Calculated properties

Q: What does DFT (PBEsol) give for a neutral Rb vacancy (V_Rb) in rhombohedral Cu3K2RbAs2 (R-3m) (32-atom supercell, elemental reference states)?
A: The formation energy is 1.69 eV.

Q: What does DFT-LDA give for a neutral Sr vacancy (V_Sr) in orthorhombic Au2Sr (Imma) (Sr-rich conditions)?
A: The formation energy is 3.48 eV.

Task: estimate the HSE06 hybrid DFT result for a neutral Sb vacancy (site 2 of 4) in SnGeSb4Te8 (Pm) (28-atom cell, from the pure elements) (remark: doubtful: it includes the strain energy of another functional's geometry).
Answer: formation energy 0.58 eV

Q: What does r2SCAN meta-GGA give for a neutral N vacancy (V_N) in rhombohedral Al4ScN5 (R3m) (N-rich conditions)?
A: The formation energy is 4.31 eV.